| crystal | space group | system | functional | remark | result |
|---|---|---|---|---|---|
| Zn3Al2O6 | R3m | - | DFT (r2SCAN) | - | bulk modulus 185 GPa |
| Ni4Se3O | I-42m | - | r²SCAN+rVV10 | - | volume 15.5 Å³ per atom |
| La2BiCuS5 | Pnma | electrons | HSE06 + SOC | - | Seebeck coefficient at 300 K (doping 1e+18 per cm³) -591 μV/K; Seebeck coefficient at 300 K (doping 1e+19 per cm³) -393 μV/K; Seebeck coefficient at 300 K (doping 1e+20 per cm³) -194 μV/K; Seebeck coefficient at 300 K (doping 1e+21 per cm³) -44 μV/K |
| SrCaHfBiO6 | Cm | - | DFT (LDA) | doubtful: the average over energy may be far from the value at the Fermi level itself, and can even change the other way | density of states within about 0.4 eV of the Fermi level 0.215 states/eV per atom |
| BaNi2Ge (barium nickel germanide) | R-3m | - | DFT (r2SCAN) | - | mean Bader basin volume (Ba) 28.2 Å³; mean Bader basin volume (Ni) 16.3 Å³; mean Bader basin volume (Ge) 21.1 Å³ |
| LiTl2FeF6 | Fm-3m | - | DFT (r2SCAN) | the magnetic order is undecided | magnetic moment 0.50 μB per atom |
| La6TaO12 (lanthanum tantalum oxide) | R-3 | - | DFT (r2SCAN) | - | plasma frequency 0.68 eV; rms Fermi velocity 0.67 ×10⁵ m/s; resistivity times mean free path 77.5 ×10⁻¹⁶ Ω m²; lowest plasma frequency 0.42 eV; highest plasma frequency 0.78 eV; resistivity times mean free path along best axis 60.5 ×10⁻¹⁶ Ω m² |
| Mg4ZnSeTe4 | Cm | +2.25% biaxial strain in the (001) plane | hybrid DFT (HSE06) | - | calculated smallest direct gap 2.760 eV; hole mass (harmonic mean over directions) 0.424 m_e; energy relative to the unstrained cell 5.377 meV/atom; mean in-plane stress, positive in tension 1.214 GPa |
| intermetallic VRu2Zn | Cmcm | 99Ru Mössbauer spectrum | DFT (r2SCAN) | - | isomer shift against Ru metal (Ru) -0.22 mm/s; quadrupole coupling (Ru) 0.25 mm/s; field gradient Vzz (Ru) 3.27 ×10²¹ V/m²; field gradient's asymmetry (Ru) 0.65 |
| Cd3Mg2SSe4 | R3m | ε_biax = +1.5% in the (0001) plane, all other strains zero | hybrid DFT (HSE06) | - | calculated smallest direct gap 1.988 eV |
| intermetallic ScPtAg | P4/nmm | Sc(Ag)^{0}, relative to the pure elements, supercell of 24 atoms | DFT (r2SCAN) | - | formation energy 0.39 eV |
| NaNpWO8S | C2 | - | r²SCAN+U | - | calculated band gap 2.23 eV |
| Y4SbPS2 | P2/m | - | DFT (r2SCAN) | - | colour CIELAB (L*) 55; colour CIELAB (a*) -1; colour CIELAB (b*) -7; colour CIELAB (C*) 7 |
| Mg2PaNpO8 (magnesium protactinium neptunium oxide) | Cmmm | - | DFT (r2SCAN) | - | field gradient Vzz (Mg) -1.67 ×10²¹ V/m²; field gradient's asymmetry (Mg) 0.84; quadrupole coupling size (Mg) 8.06 MHz; highest NQR line (Mg) 2.19 MHz |
| Sr2MnGaS5 (strontium manganese gallium sulfide) | P1 | - | hybrid DFT (HSE06) | - | calculated least direct gap 1.31 eV |
| Cs6H3IBr2 | C2/m | - | r²SCAN+rVV10 shifted to the HSE06 gap | - | refractive index at long wavelengths 1.67; electronic permittivity 2.80; refractive index at 589 nm 1.71; birefringence at long wavelengths 0.015; birefringence at 589 nm 0.018; Abbe number 25 |